Computed values

r²SCAN run on NH₄BPO₄F (110) surface (P2₁3), H termination above H, a half-occupied layer of N₂O₂, 3 H and NH₂BPO₂F, from the bulk band edges finished: surface ionization energy = 7.91 eV
r²SCAN run on TiSiO₄ (F-43m), point defect Liᵢ (q = 0), 24-atom cell finished: net spin moment of the cell = 1 μB, largest spin moment on one atom = 0.190 μB
r²SCAN run on Ac₆OsO₁₂ (R-3) finished: mean phonon frequency (Ac) = 106 cm-1, mean phonon frequency (Os) = 182 cm-1, mean phonon frequency (O) = 356 cm-1
r²SCAN+rVV10 run on CsTl₅Br₆ (C2/m) finished: field gradient Vzz (Cs) = -1.95 ×10²¹ V/m², field gradient's asymmetry (Cs) = 0.18, quadrupole coupling size (Cs) = 0.162 MHz, highest NQR line (Cs) = 0.035 MHz
r²SCAN+U+rVV10 run on Sn₂VF₈ (C2/m) finished: mean Bader charge (Sn) = 1.68 e, mean Bader charge (V) = 2.44 e, mean Bader charge (F) = -0.73 e
r²SCAN+rVV10 run on ZnTe (100)/CuInTe₂ (001) stack, fit 2 (remark: not checked against measurements) finished: valence offset (film less substrate) = -0.61 eV, conduction offset (film less substrate) = 0.68 eV
r²SCAN run on Fr₂MnFe(CN)₆ (Fm-3m) finished: mean Bader charge (Fr) = 0.92 e, mean Bader charge (Mn) = 1.60 e, mean Bader charge (Fe) = 1.04 e, mean Bader charge (C) = 0.81 e, mean Bader charge (N) = -1.56 e
r²SCAN run on ordered Mg₁.₅Zn₁.₅Al₄ (Immm) finished: shear modulus = 22.9 GPa, Young's modulus = 61.8 GPa, Poisson ratio = 0.35, density = 3.26 g/cm³, hydrostatic bulk modulus = 66.3 GPa, universal anisotropy index = 0.70